Computed values

Within r2SCAN shifted to the HSE06 gap, AgTeO4 [Cccm] is found to have a calculated optical absorption onset relative to E_g of 0.00 eV, a photon energy hν at the 10 per micron onset of direct absorption of 1.78 eV and a η_max of an ideal 0.5 μm thick solar cell (direct transitions only) of 28.2 %.
tausonite (SrTiO₃) was studied in HSE, where its E_form equals -3.3 eV/atom. In the lab, it shows a formation enthalpy of -400.9 kcal/mol (298 K).
Within r2SCAN+rVV10, At4 Sn1 Sr4 [C2/m] is found to have a hull distance of 0.0 meV atom⁻¹, a density of 5.48 g/cm^3 and a formation energy with SOC of -1.287 eV/atom.
B3 C1 Zr4 [P2/m] was studied in MACE-MPA-0 (machine-learned potential), where its lowest optical phonon frequency at Γ (imaginary shown as negative) equals -178.7 1/cm.
Within r2SCAN with HSE06 band edges, the Fe vacancy in Fe1 P4 Si4 [P1] is found to have a trap level E_t − E_v (0/-) of 1.45 eV, a trap depth E_c − E_t (0/-) of 0.42 eV, a trap level E_t − E_v (-/2-) of 1.74 eV and a trap depth E_c − E_t (-/2-) of 0.13 eV.
Within RPBE, monoclinic Cu₂GeS₃ [Cc] is found to have an aggregate shear modulus of 31.7 GPa, an isotropic Young's modulus of 81.2 GPa, a Poisson coefficient ν in the isotropic approximation of 0.282, a c11 of 116 GPa, a c12 of 39.8 GPa and a c13 of 32.6 GPa.
Within r²SCAN, Ti4VRu5 [P4/mmm] is found to have a bulk modulus of 233 GPa.
Cs2 F7 Tl1 Zn2 [I4/mmm] was studied in r²SCAN, where its hull distance equals 13 meV atom⁻¹, its cohesive energy per atom equals 3.68 eV/atom, its density equals 6.06 g/cm^3 and its formation energy with SOC equals -2.615 eV/atom.
Within r²SCAN, In1 Pt2 Sc2 [P4/mbm] is found to have an interband imaginary permittivity ε″ at 3 eV of 12 and an interband imaginary permittivity ε″ at 5 eV of 8.9.
ordered TaW₀.₈Mo₀.₂ [P4/mmm] was studied in r²SCAN, where its real dielectric function ε_1(633 nm) equals -3.2 and its imaginary part of the relative permittivity at 633 nm equals 15.
Within r²SCAN, Pd6 Sc1 Ta1 [P4/mmm] is found to have an optical absorption per unit volume of a small spherical particle in water between 400 and 700 nm of 7.8 μm²/μm³ and an optical absorption per unit volume of a small spherical particle in water between 700 and 1350 nm of 1.7 μm²/μm³.
Within r2SCAN+rVV10, C₁₈H₁₆N₂O₄ [P1̄] is found to have a mean atoms-in-molecules (AIM) charge on C of 0.29 e, a mean atoms-in-molecules (AIM) charge on H of 0.16 e, a mean atoms-in-molecules (AIM) charge on O of -1.25 e and a mean atoms-in-molecules (AIM) charge on N of -1.34 e.